DFT (r2SCAN) run on CaGdO2 (I41/amd) (remark: not an altermagnet) finished: spin polarisation of the current along its most favourable direction = 0.00 %, maximum altermagnetic spin splitting = 0.00 eV, average altermagnetic spin splitting = 0.000 eV
r2SCAN+U run on MnFe3O2(PO4)2 (No. 5) (remark: not an altermagnet) finished: spin polarisation of the current along its most favourable direction = 0.00 %, maximum altermagnetic spin splitting = 0.00 eV, average altermagnetic spin splitting = 0.000 eV
r2SCAN+U run on Cu12Mo3O16(SO4)5 (No. 6) (remark: not an altermagnet) finished: spin polarisation of the current along its most favourable direction = 0.00 %, maximum altermagnetic spin splitting = 0.00 eV, average altermagnetic spin splitting = 0.000 eV
DFT (r2SCAN) run on YCrS3 (Pnma) finished: spin polarisation of the current along its most favourable direction = 0.00 %, maximum altermagnetic spin splitting = 0.00 eV, average altermagnetic spin splitting = 0.000 eV, stabilization energy of the best altermagnetic state over the best non-altermagnetic state = -1.6 meV per magnetic atom